| compound | symmetry | method | remark | result |
|---|---|---|---|---|
| PbSi4C3Ge2 | R3m | GFN1-xTB (tight binding) | - | unit cell volume (hexagonal axes, 30 atoms) 483.7 Å³ |
| ScRu2Au3Zn4 | R-3m | r2SCAN | - | unit cell volume (hexagonal axes, 30 atoms) 459.6 Å³ |
| Si5CGe4 | I-4m2 | r2SCAN | - | unit cell volume 374.6 Å³; number of atoms in the cell 20; volume per atom 18.73 Å³ |
| ZrFe3Si2 | P6/mmm | r2SCAN | - | unit cell volume (Z = 1) 81.24 Å³; volume per atom 13.54 Å³ |
| RbSbTe2 | R-3m | PET-OMat-S (machine-learned potential) | - | unit cell volume (hexagonal axes) 461.2 Å³; number of formula units Z 3 |
| RaAg2SiS4 | I222 | PET-MAD-S 1.6 (machine-learned potential) | doubtful | unit cell volume (Z = 2) 387.8 Å³ |
| FeMnB2 | Pmc21 | PBEsol | - | unit cell volume 63.96 Å³; number of formula units Z 2; volume per atom 7.995 Å³ |
| Fe6CoAl | P4/mmm | PBEsol | - | unit cell volume 89.82 Å³; number of atoms in the cell 8; volume per atom 11.23 Å³ |
| KNaNi2O4 | P1 | HSE06 | - | unit cell volume (24 atoms) 331.0 Å³ |
| NpAu2Ge2 | I4/mmm | SevenNet-l3i5 (machine-learned potential) | not the ground state | unit cell volume (Z = 2) 199.3 Å³ |
| Sr12Co5FeGa6As6O18 | C222 | r2SCAN | - | unit cell volume (Z = 2) 1448 Å³ |
| MgZnHfTiN4 | P2/m | r2SCAN | - | unit cell volume 83.92 Å³; number of atoms in the cell 8; volume per atom 10.49 Å³ |